{"formula": "tetragonal calcium indium sulfide", "sg": "I-4", "xc": "r²SCAN+rVV10", "unit cell volume (14 atoms) [Å³]": 352.9}
{"formula": "orthorhombic CoGeNiSi", "sg": "Pmc2_1", "xc": "PET-OMAD-S (machine-learned potential)", "cell volume (8 atoms) [Å³]": 98.08, "volume per atom [Å³]": 12.26}
{"formula": "monoclinic Br6Cs2FrK3", "sg": "C2/m", "xc": "r²SCAN+rVV10", "conventional cell volume (24 atoms) [Å³]": 984.2}
{"formula": "monoclinic CoCuPt", "sg": "C2/m", "xc": "GGA-PBEsol", "cell volume V (Z = 4) [Å³]": 150.0}
{"formula": "monoclinic Cl6Cs2KSb", "sg": "P2_1/c", "xc": "r²SCAN+rVV10", "unit cell volume [Å³]": 677.6, "number of formula units Z": 2, "volume per atom [Å³]": 33.88}
{"formula": "Na2Ga2S3Se", "sg": "C2", "xc": "PET-OMAD-S (machine-learned potential)", "unit cell volume [Å³]": 374.3, "number of formula units Z": 2}
{"formula": "tetragonal AgAl3Y4", "sg": "I4/mmm", "xc": "HISS", "volume of the unit cell [Å³]": 379.8, "number of atoms in the cell": 16}
{"formula": "tetragonal Bi7Na8PdSb2", "sg": "P4/mmm", "xc": "r²SCAN+rVV10", "cell volume [Å³]": 954.7, "number of atoms in the cell": 36}
{"formula": "monoclinic ordered NiGe0.5Si0.5", "sg": "P2_1/m", "xc": "MACE-MPA-0 (machine-learned potential)", "cell volume [Å³]": 103.1, "number of atoms in the cell": 8}
{"formula": "tetragonal Cl2Cs2F2Hg", "sg": "I4/mmm", "xc": "r²SCAN+rVV10", "unit cell volume (14 atoms) [Å³]": 374.8}
{"formula": "FePd3O6", "sg": "Cmmm", "xc": "r²SCAN+U", "volume of the unit cell [Å³]": 220.4, "number of formula units Z": 2, "volume per atom [Å³]": 11.02}
{"formula": "monoclinic Au2CsF7", "sg": "C2/c", "xc": "r²SCAN", "volume of the unit cell (Z = 4) [Å³]": 720.4}
{"formula": "cubic F6PbTi", "sg": "Fm-3m", "xc": "HSEsol", "conventional cell volume (32 atoms) [Å³]": 633.2}
{"formula": "tetragonal Al4Co5", "sg": "I4/mmm", "xc": "r²SCAN", "conventional cell volume [Å³]": 220.8, "number of formula units Z": 2, "volume per atom [Å³]": 12.26}
{"formula": "TlRuF6", "sg": "R-3", "xc": "r²SCAN+rVV10", "unit cell volume (hexagonal axes, 24 atoms) [Å³]": 353.5}
{"formula": "Zr5ZnSb3", "sg": "P63/mcm", "xc": "r²SCAN+rVV10", "unit cell volume (Z = 2) [Å³]": 373.9, "volume per atom [Å³]": 20.77}